Cd3HgTe4 (space group Cm), -0.5% biaxial strain in the (010) plane / DFT (PBEsol) / longest Te–neighbour distance in the first coordination sphere 2.818 Å / relative change in the (010) interplanar spacing 0.521 %
monoclinic AlAgTe2 (space group Pm), uniaxially strained by -1.5% along [100] / DFT (PBEsol) / longest Te–neighbour distance in the first coordination sphere 2.825 Å / average transverse strain 0.599 %